DFT results

Calculations on MoRu in C2/m with r²SCAN yield an electric field gradient Vzz at Mo of -3.07 ×10²¹ V/m², a ηQ(Mo) of 0.67, a Mo quadrupolar coupling constant CQ (absolute value) of 1.64 MHz, a highest Mo NQR frequency of 0.457 MHz, an electric field gradient Vzz at Ru of 2.19 ×10²¹ V/m² and a ηQ(Ru) of 0.88. Calculations on rhombohedral YTi2Co9 intermetallic in R-3m with r²SCAN yield an electric field gradient Vzz at Y of 5.23 ×10²¹ V/m², a ηQ(Y) of 0.00, an electric field gradient Vzz at Ti of 1.42 ×10²¹ V/m², a ηQ(Ti) of 0.00, a Ti quadrupolar coupling constant CQ (absolute value) of 8.46 MHz and a highest Ti NQR frequency of 1.81 MHz. Calculations on tetragonal BaMg4Ag2 intermetallic in P42/mnm with r²SCAN yield an electric field gradient Vzz at Ba of 2.80 ×10²¹ V/m², a ηQ(Ba) of 0.47, a Ba quadrupolar coupling constant CQ (absolute value) of 16.0 MHz, a highest Ba NQR frequency of 8.26 MHz, an electric field gradient Vzz at Mg of 0.92 ×10²¹ V/m² and a ηQ(Mg) of 0.40. Calculations on tetragonal barium gold fluoride BaAuF4 in I4/mcm with r²SCAN yield an electric field gradient Vzz at Ba of 7.61 ×10²¹ V/m², a ηQ(Ba) of 0.00, a Ba quadrupolar coupling constant CQ (absolute value) of 43.4 MHz, a highest Ba NQR frequency of 21.7 MHz, an electric field gradient Vzz at F of 12.1 ×10²¹ V/m² and a ηQ(F) of 0.14. Calculations on orthorhombic Zr5Nb intermetallic in Cmmm with r²SCAN yield an electric field gradient Vzz at Nb of 5.16 ×10²¹ V/m², a ηQ(Nb) of 0.04, a Nb quadrupolar coupling constant CQ (absolute value) of 39.9 MHz and a highest Nb NQR frequency of 6.65 MHz. Calculations on monoclinic Hg3O2Cl2 in P21/c with r²SCAN yield an electric field gradient Vzz at O of -5.53 ×10²¹ V/m², a ηQ(O) of 0.70, an O quadrupolar coupling constant CQ (absolute value) of 3.42 MHz, a highest O NQR frequency of 0.951 MHz, an electric field gradient Vzz at Cl of 5.45 ×10²¹ V/m² and a ηQ(Cl) of 0.99. With r²SCAN, we obtain for orthorhombic lanthanum nickel silicide LaNiSi2 in Cmmm an electric field gradient Vzz at La of -3.83 ×10²¹ V/m², a ηQ(La) of 0.48, a La quadrupolar coupling constant CQ (absolute value) of 19.1 MHz, a highest La NQR frequency of 3.99 MHz, an electric field gradient Vzz at Ni of -2.07 ×10²¹ V/m² and a ηQ(Ni) of 0.11. With r²SCAN+rVV10, we obtain for monoclinic C6I2F4 in P21/c an electric field gradient Vzz at I of 126 ×10²¹ V/m², a ηQ(I) of 0.15, an I quadrupolar coupling constant CQ (absolute value) of 2098 MHz and a highest I NQR frequency of 627 MHz. With r²SCAN, we obtain for monoclinic Ba3Pd4In2 intermetallic in C2/m an electric field gradient Vzz at In of -7.01 ×10²¹ V/m², a ηQ(In) of 0.42, an In quadrupolar coupling constant CQ (absolute value) of 131 MHz and a highest In NQR frequency of 21.5 MHz. With r²SCAN, we obtain for tetragonal MnNi4Zn5 intermetallic in P4/mmm an electric field gradient Vzz at Mn of 0.65 ×10²¹ V/m², a ηQ(Mn) of 0.00, a Mn quadrupolar coupling constant CQ (absolute value) of 5.21 MHz and a highest Mn NQR frequency of 1.56 MHz. With r²SCAN+rVV10, we obtain for monoclinic In4GaBi3 intermetallic in C2/m an electric field gradient Vzz at Ga of -7.31 ×10²¹ V/m², a ηQ(Ga) of 0.61, a Ga quadrupolar coupling constant CQ (absolute value) of 30.2 MHz and a highest Ga NQR frequency of 16.0 MHz. Calculations on Dy3Cu4Si4 in Immm with r²SCAN yield an electric field gradient Vzz at Cu of -2.05 ×10²¹ V/m², a ηQ(Cu) of 0.64, a Cu quadrupolar coupling constant CQ (absolute value) of 10.9 MHz and a highest Cu NQR frequency of 5.80 MHz. Calculations on orthorhombic C3H10Cl2N2Pd in Pbcm with r²SCAN+rVV10 yield an electric field gradient Vzz at N of -3.06 ×10²¹ V/m², a ηQ(N) of 0.74, a N quadrupolar coupling constant CQ (absolute value) of 1.51 MHz, a highest N NQR frequency of 1.42 MHz, an electric field gradient Vzz at Cl of 14.5 ×10²¹ V/m² and a ηQ(Cl) of 0.20. With r²SCAN+rVV10, we obtain for orthorhombic cesium beryllium zirconium selenide Cs2BeZrSe4 in Fddd an electric field gradient Vzz at Se of 11.3 ×10²¹ V/m² and a ηQ(Se) of 0.28. With r²SCAN, we obtain for monoclinic Mg5Ag2 intermetallic in C2/c an electric field gradient Vzz at Ag of 2.36 ×10²¹ V/m² and a ηQ(Ag) of 0.18. Calculations on hexagonal LaMgTl intermetallic in P-62m with r²SCAN yield an electric field gradient Vzz at La of 10.4 ×10²¹ V/m², a ηQ(La) of 0.70, a La quadrupolar coupling constant CQ (absolute value) of 51.9 MHz, a highest La NQR frequency of 10.5 MHz, an electric field gradient Vzz at Mg of -0.41 ×10²¹ V/m² and a ηQ(Mg) of 0.12. Calculations on tetragonal calcium rhodium iridium antimonide Ca2RhIr3Sb4 in P-4m2 with r²SCAN yield an electric field gradient Vzz at Ca of 0.70 ×10²¹ V/m², a ηQ(Ca) of 0.38, a Ca quadrupolar coupling constant CQ (absolute value) of 0.689 MHz, a highest Ca NQR frequency of 0.146 MHz and a ηQ(Rh) of 0.00. With r²SCAN+rVV10, we obtain for monoclinic In5AtBr4 in C2/m an electric field gradient Vzz at At of -42.9 ×10²¹ V/m² and a ηQ(At) of 0.65. With r²SCAN, we obtain for tetragonal Sc5MgZr4 intermetallic in P4/mmm an electric field gradient Vzz at Mg of -0.51 ×10²¹ V/m², a ηQ(Mg) of 0.00, a Mg quadrupolar coupling constant CQ (absolute value) of 2.47 MHz and a highest Mg NQR frequency of 0.741 MHz. With r²SCAN, we obtain for monoclinic Pd2Pt4Au intermetallic in C2/m an electric field gradient Vzz at Pd of 1.23 ×10²¹ V/m², a Pd quadrupolar coupling constant CQ (absolute value) of 19.6 MHz and a highest Pd NQR frequency of 5.84 MHz. Calculations on HfNbV4 in F-43m with r²SCAN yield an electric field gradient Vzz at Hf of 0.00 ×10²¹ V/m², an electric field gradient Vzz at Nb of 0.00 ×10²¹ V/m², an electric field gradient Vzz at V of 1.72 ×10²¹ V/m², a ηQ(V) of 0.00, a V quadrupolar coupling constant CQ (absolute value) of 2.16 MHz and a highest V NQR frequency of 0.463 MHz. With r²SCAN, we obtain for Zr5CoPb3 in P63/mcm an electric field gradient Vzz at Co of -1.44 ×10²¹ V/m², a ηQ(Co) of 0.00, a Co quadrupolar coupling constant CQ (absolute value) of 14.6 MHz, a highest Co NQR frequency of 3.13 MHz, an electric field gradient Vzz at Pb of -26.4 ×10²¹ V/m² and a ηQ(Pb) of 0.72. With r²SCAN, we obtain for trigonal potassium mercury fluoride K2HgF6 in P-3m1 an electric field gradient Vzz at K of -1.00 ×10²¹ V/m², a ηQ(K) of 0.01, a K quadrupolar coupling constant CQ (absolute value) of 1.46 MHz, a highest K NQR frequency of 0.728 MHz, an electric field gradient Vzz at F of 20.6 ×10²¹ V/m² and a ηQ(F) of 0.05. With r²SCAN, we obtain for tetragonal rhodium copper indium boride Rh2CuInB in P4/mmm an electric field gradient Vzz at Rh of 3.71 ×10²¹ V/m², a ηQ(Rh) of 0.97, an electric field gradient Vzz at Cu of -1.81 ×10²¹ V/m², a ηQ(Cu) of 0.00, a Cu quadrupolar coupling constant CQ (absolute value) of 9.61 MHz and a highest Cu NQR frequency of 4.81 MHz.